Computed values

Al4Se3O2 in C2/m was studied in DFT-HSE06, where its unit cell volume (Z = 2) equals 291.3 Å³.
Y6WO12 in R-3 was studied in DFT-r2SCAN, where its unit cell volume (hexagonal axes) equals 770.9 Å³, its number of formula units Z equals 3 and its volume per atom equals 13.53 Å³.